DFT results

r2SCAN run on Sr2YScNi4Zn2 (C222) finished: density of states within about 0.2 eV of the Fermi level = 0.636 states/eV per atom
LDA run on VSb2 (vanadium diantimonide) (I4/mcm, #140), biaxially strained by -3% in the (110) plane finished: density of states within about 0.2 eV of the Fermi level = 0.758 states/eV per atom, energy relative to the unstrained cell = 29.16 meV/atom, mean in-plane stress, positive in tension = -8.710 GPa
LDA (VWN) run on Nb-Sc-Zn compound Nb3Sc2Zn (P4/mmm, #123) finished: density of states within about 0.2 eV of the Fermi level = 1.118 states/eV per atom
MS-B86bl run on PtV2Te6 (C2/m) finished: density of states within about 0.2 eV of the Fermi level = 0.628 states/eV per atom